{"formula": "SrBa₃O₂I₄", "sg": "#8", "xc": "MACE-MPA-0 (machine-learned potential)", "volume of the unit cell (20 atoms) [Å³]": 723.9}
{"formula": "Fe2Co2PtNi", "sg": "P4/mmm", "xc": "r²SCAN", "unit cell volume [Å³]": 72.42, "number of formula units Z": 1, "volume per atom [Å³]": 12.07}
{"formula": "TiAlO3", "sg": "R3c", "xc": "LDA", "conventional cell volume (hexagonal axes, Z = 6) [Å³]": 277.7}
{"formula": "K₂SiAs₂", "sg": "#72", "xc": "HSE06", "unit cell volume (20 atoms) [Å³]": 597.9, "volume per atom [Å³]": 29.89}
{"formula": "CdMnO₂ (cadmium manganese oxide)", "sg": "#12", "xc": "PBE+U", "remark": "doubtful", "unit cell volume (8 atoms) [Å³]": 98.84}
{"formula": "Ti₆Al₂C (titanium aluminum carbide)", "sg": "#225", "xc": "PBEsol", "unit cell volume (36 atoms) [Å³]": 543.8, "volume per atom [Å³]": 15.11}
{"formula": "Dy2MgCu2", "sg": "P4/mbm", "xc": "r²SCAN", "unit cell volume (10 atoms) [Å³]": 211.2}
{"formula": "intermetallic AuAg", "sg": "#123", "xc": "CHGNet 0.3.0 (machine-learned potential)", "conventional cell volume (2 atoms) [Å³]": 36.06}
{"formula": "rock-salt tin monosulfide", "sg": "#225", "xc": "rev-vdW-DF2", "unit cell volume (Z = 4) [Å³]": 204.3}
{"formula": "Cd₄Rh₂HgSi (cadmium rhodium mercury silicide)", "sg": "#160", "xc": "PET-OMAD-S (machine-learned potential)", "conventional cell volume (hexagonal axes) [Å³]": 460.0, "number of atoms in the cell": 24, "volume per atom [Å³]": 19.17}
{"formula": "TbInSb2", "sg": "P4/mmm", "xc": "r2SCAN+rVV10", "volume of the conventional unit cell [Å³]": 117.5, "number of atoms in the cell": 4}
{"formula": "CoCaS₂O₈", "sg": "#12", "xc": "MACE-MPA-0 (machine-learned potential)", "cell volume (Z = 2) [Å³]": 312.0}
{"formula": "LaSeO₃F", "sg": "#11", "xc": "r²SCAN", "cell volume V (Z = 2) [Å³]": 233.9}
{"formula": "intermetallic Ti₃In₄", "sg": "#127", "xc": "r²SCAN", "volume of the unit cell [Å³]": 297.5, "number of atoms in the cell": 14, "volume per atom [Å³]": 21.25}
{"formula": "intermetallic Ta₂Pd", "sg": "#139", "xc": "HSE06", "unit cell volume (6 atoms) [Å³]": 100.6, "volume per atom [Å³]": 16.76}
{"formula": "CaNbO3", "sg": "Pnma", "xc": "r²SCAN", "cell volume V [Å³]": 244.6, "number of atoms in the cell": 20}
{"formula": "Cd2TiSe2S2", "sg": "Fmm2", "xc": "r²SCAN", "cell volume V [Å³]": 769.6, "number of atoms in the cell": 28}
{"formula": "scandium oxide", "sg": "#167", "xc": "HSE06", "unit cell volume (hexagonal axes) [Å³]": 351.6, "number of atoms in the cell": 30, "volume per atom [Å³]": 11.72}
{"formula": "BYNO", "sg": "#225", "xc": "r²SCAN", "cell volume [Å³]": 605.6, "number of atoms in the cell": 40, "volume per atom [Å³]": 15.14}
{"formula": "YScN₂ (yttrium scandium nitride)", "sg": "#166", "xc": "r²SCAN", "volume of the conventional unit cell (hexagonal axes) [Å³]": 156.0, "number of formula units Z": 3}
{"formula": "Sr₂MnPbTe₄ (strontium manganese lead telluride)", "sg": "#10", "xc": "r²SCAN", "conventional cell volume (8 atoms) [Å³]": 271.2}
{"formula": "zirconia", "sg": "#87", "xc": "r2SCAN+SOC", "unit-cell volume [Å³]": 346.0, "number of atoms in the cell": 24}
{"formula": "cubic lanthanum aluminate", "xc": "MACE-MPA-0 (machine-learned potential)", "conventional cell volume [Å³]": 55.51, "number of formula units Z": 1}
{"formula": "intermetallic LaIr₂Zn₂", "sg": "#139", "xc": "BLYP", "conventional cell volume [Å³]": 194.2, "number of formula units Z": 2}
{"formula": "CsThNi₄Ge₄ (cesium thorium nickel germanide)", "sg": "#123", "xc": "r2SCAN+rVV10", "cell volume V (Z = 1) [Å³]": 199.3}
{"formula": "intermetallic PbPd₆Bi", "sg": "#123", "xc": "PET-MAD-S 1.6 (machine-learned potential)", "cell volume V [Å³]": 137.3, "number of formula units Z": 1}
{"formula": "Li₂Bi₂O₅ (lithium bismuth oxide)", "sg": "#12", "xc": "r²SCAN", "cell volume [Å³]": 255.1, "number of atoms in the cell": 18, "volume per atom [Å³]": 14.17}
{"formula": "NbTaMo4", "sg": "Cmmm", "xc": "vdW-DF2", "cell volume [Å³]": 210.3, "number of atoms in the cell": 12}
{"formula": "SnAuPt₄CoCa", "sg": "#123", "xc": "r²SCAN", "volume of the unit cell (Z = 1) [Å³]": 134.2}
{"formula": "Ti₂TaNbC₄ (titanium tantalum niobium carbide)", "sg": "#47", "xc": "PBEsol", "cell volume V [Å³]": 83.85, "number of atoms in the cell": 8}
{"formula": "intermetallic Mg₂LaCu₉", "sg": "#194", "xc": "MACE-MPA-0 (machine-learned potential)", "volume of the unit cell (Z = 2) [Å³]": 367.5}
{"formula": "Pd₂CaGeSi", "sg": "#129", "xc": "HISS", "cell volume V [Å³]": 180.7, "number of formula units Z": 2, "volume per atom [Å³]": 18.07}